Computed values

Compound	Space group	Functional	Remark	Total magnetic moment [μB/formula unit]
Ba16Ag15SiSb15Te	Amm2	HSEsol	-	0.00
monoclinic InS	P2/m	r2SCAN	-	0.00
tetragonal TiNF	P4/nmm	r²SCAN+rVV10	-	0.00
GeO2	P-31m	r²SCAN+U	-	0.00
rhombohedral Ca₂Co₃Pt	R-3m	WC	another spin order may be lower	4.08
rhombohedral BiAs	R3m	r²SCAN+rVV10	-	0.00
tetragonal MnZnTe₂	P-4m2	rVV10	-	0.00
monoclinic Rb₂Ag₂NpS₄	C2/m	r²SCAN+rVV10	-	0.00
orthorhombic HfFeCu₂	Pmmn	r2SCAN	-	1.79
V4Zn5	I4/mmm	r2SCAN	-	0.00
rhombohedral CuHfNS	R-3m	r2SCAN	-	0.00
Ni4Cu	C2/m	r2SCAN	another spin order may be lower	2.65